Simulation summary

When tetragonal AgCrTi2 in P4/mmm, No. 123 is calculated with r²SCAN, the magnitude of the Cr quadrupole coupling constant is 7.48 MHz, the frequency of the uppermost Cr NQR line is 3.74 MHz, the silver electric field gradient (V_zz) is -3.35 ×10²¹ V/m² and the Ag-site field-gradient asymmetry parameter is 0.00. When orthorhombic IrBaGe2 in Cmcm, No. 63 is calculated with r²SCAN, the magnitude of the Ge quadrupole coupling constant is 27.7 MHz and the frequency of the uppermost Ge NQR line is 4.46 MHz. We ran r²SCAN on tetragonal GaCa5Ge2 in I4/mcm, No. 140 and found that its magnitude of the Ge quadrupole coupling constant is 44.7 MHz and its frequency of the uppermost Ge NQR line is 7.01 MHz. We ran r2SCAN+rVV10 on 2H-NbS2 in P63/mmc, No. 194 and found that its magnitude of the S quadrupole coupling constant is 6.02 MHz and its frequency of the uppermost S NQR line is 3.01 MHz. When trigonal Mn2RbCs3I8 in P-3m1, No. 164 is calculated with r2SCAN+U+rVV10, the magnitude of the Mn quadrupole coupling constant is 22.7 MHz and the frequency of the uppermost Mn NQR line is 6.80 MHz. When Au2Zn2Sb in I4/mmm is calculated with r²SCAN, the magnitude of the Sb quadrupole coupling constant is 68.0 MHz and the frequency of the uppermost Sb NQR line is 20.4 MHz. When CoNi9Cu2 in P4/mmm is calculated with r²SCAN, the magnitude of the Cu quadrupole coupling constant is 2.34 MHz and the frequency of the uppermost Cu NQR line is 1.17 MHz. When tetragonal GaPdSb in P42/mmc, No. 131 is calculated with r²SCAN, the magnitude of the Ga quadrupole coupling constant is 9.97 MHz, the frequency of the uppermost Ga NQR line is 4.98 MHz, the antimony electric field gradient (V_zz) is 4.82 ×10²¹ V/m², the Sb-site field-gradient asymmetry parameter is 0.00, the magnitude of the Sb quadrupole coupling constant is 63.3 MHz and the frequency of the uppermost Sb NQR line is 19.0 MHz. We ran r²SCAN on monoclinic TaSr2Na3S6 in C2/m, No. 12 and found that its magnitude of the Ta quadrupole coupling constant is 528 MHz and its frequency of the uppermost Ta NQR line is 111 MHz. We ran r2SCAN+U on trigonal VTi2Sr3O8 in P-3m1, No. 164 and found that its magnitude of the V quadrupole coupling constant is 1.66 MHz and its frequency of the uppermost V NQR line is 0.355 MHz. We ran r²SCAN on Sc3MgGa2 in P4/mmm and found that its magnitude of the Ga quadrupole coupling constant is 6.03 MHz and its frequency of the uppermost Ga NQR line is 3.02 MHz. We ran r2SCAN+rVV10 on triclinic C11H10MoNO4Pt in P-1, No. 2 and found that its magnitude of the Mo quadrupole coupling constant is 5.52 MHz and its frequency of the uppermost Mo NQR line is 1.47 MHz. We ran r²SCAN on tetragonal Sn3Zn4Ba2Ge in P-4m2, No. 115 and found that its magnitude of the Ge quadrupole coupling constant is 67.1 MHz and its frequency of the uppermost Ge NQR line is 11.2 MHz. When monoclinic Ag2BaSiSe2S2 in C2, No. 5 is calculated with r2SCAN+rVV10, the magnitude of the S quadrupole coupling constant is 15.8 MHz and the frequency of the uppermost S NQR line is 8.70 MHz. We ran r²SCAN on monoclinic Pt8Co2Mn in C2/m, No. 12 and found that its magnitude of the Co quadrupole coupling constant is 39.7 MHz and its frequency of the uppermost Co NQR line is 8.34 MHz. We ran r²SCAN on ZrCoGa in P-62m and found that its magnitude of the Ga quadrupole coupling constant is 15.3 MHz and its frequency of the uppermost Ga NQR line is 7.78 MHz.